Crystal  Symmetry  Functional  Remark  Result
tetragonal Mg$_{2}$NaKP$_{2}$  #99  PBEsol  -  unit cell volume 137.8 Å³; number of atoms in the cell 6; volume per atom 22.96 Å³
Fe2Ni9Si  P4/mmm  rVV10  -  conventional cell volume 134.0 Å³; number of formula units Z 1
W2CSi  R-3m  r²SCAN  -  cell volume V (hexagonal axes) 151.2 Å³; number of formula units Z 3
trigonal NbSiC$_{2}$  #156  PET-OMat-S (machine-learned potential)  -  volume of the conventional unit cell 99.74 Å³; number of atoms in the cell 8
orthorhombic SeO$_{2}$  #43  r²SCAN  -  unit cell volume 335.4 Å³; number of formula units Z 8; volume per atom 13.98 Å³
HgMoF6  P63/mmc  PBEsol  -  cell volume 315.2 Å³; number of formula units Z 2; volume per atom 19.70 Å³
orthorhombic Ga$_{5}$Pd$_{2}$Y  #71  r²SCAN  -  unit cell volume (16 atoms) 281.9 Å³
cubic SnBi$_{12}$O$_{20}$  #197  HISS  -  unit cell volume (66 atoms) 1067 Å³
cubic SnCo$_{4}$V$_{4}$Si$_{3}$  #215  PBE  -  unit cell volume 168.0 Å³; number of formula units Z 1
tetragonal NiMg  #123  PET-OMat-S (machine-learned potential)  doubtful: it relaxed to a cell whose proportions differ from the given one's by over 8%  unit cell volume 27.98 Å³; number of atoms in the cell 2
FeAl  Pm-3m  PBE  -  unit cell volume 23.96 Å³; number of formula units Z 1
triclinic In$_{2}$AgLiSeS$_{3}$  #1  HSE06  -  conventional cell volume 197.2 Å³; number of formula units Z 1; volume per atom 24.65 Å³
rhombohedral AlGaSbAs  #160  LDA  -  unit cell volume (hexagonal axes, 12 atoms) 300.8 Å³
tetragonal MgSrK$_{2}$P$_{2}$  #115  PBEsol  -  unit cell volume 176.2 Å³; number of atoms in the cell 6
orthorhombic GaInBa$_{2}$O$_{5}$  #74  r²SCAN  -  cell volume V (Z = 4) 565.9 Å³
orthorhombic Pb$_{4}$CdSeTe$_{4}$  #44  SG4  -  volume of the unit cell (Z = 2) 631.6 Å³
WC-type ZrSe  #187  r²SCAN  -  unit cell volume (2 atoms) 40.24 Å³
hexagonal NiHfGe  #186  MS-B86bl  -  cell volume V (Z = 2) 91.91 Å³
monoclinic SnZnCu$_{2}$Te$_{3}$Se  #8  r2SCAN+rVV10  -  volume of the unit cell (Z = 2) 428.3 Å³
InO(OH)  Pmn21  r2SCAN+rVV10  -  unit-cell volume 79.36 Å³; number of atoms in the cell 8
tetragonal Al$_{2}$Si  #129  vdW-DF2  -  unit cell volume 108.5 Å³; number of formula units Z 2
triclinic Cu$_{6}$Pt$_{5}$Pd$_{2}$NiCo$_{2}$  #1  PET-OMat-S (machine-learned potential)  -  unit-cell volume 214.2 Å³; number of formula units Z 1; volume per atom 13.39 Å³
orthorhombic EuLaO$_{2}$Se  #63  r²SCAN  -  cell volume V (20 atoms) 397.8 Å³
rhombohedral ZnBeSe$_{2}$  #166  r2SCAN+D3(BJ)  -  cell volume (hexagonal axes) 197.7 Å³; number of atoms in the cell 12
Rb5Sr2As3  I4/mmm  PBE  -  unit cell volume 806.1 Å³; number of formula units Z 2
orthorhombic TiURb$_{2}$O$_{6}$  #38  r²SCAN  -  unit cell volume (20 atoms) 298.4 Å³
orthorhombic TiP$_{2}$  #62  r²SCAN  -  unit cell volume (Z = 4) 170.5 Å³; volume per atom 14.21 Å³
trigonal ZnHg$_{2}$BeS$_{4}$  #156  r²SCAN  -  unit-cell volume (Z = 1) 169.6 Å³
monoclinic Sr$_{2}$BaF$_{7}$  #12  r²SCAN  -  unit cell volume 353.2 Å³; number of atoms in the cell 20
KS8  I4/mmm  PBEsol  -  volume of the unit cell (Z = 2) 510.5 Å³
CuAu-ordered AlGaAs$_{2}$  #115  GFN1-xTB (tight binding)  -  volume of the unit cell 91.24 Å³; number of formula units Z 1
cubic Zn$_{2}$Ag  #227  r²SCAN  -  volume of the unit cell 359.5 Å³; number of atoms in the cell 24; volume per atom 14.98 Å³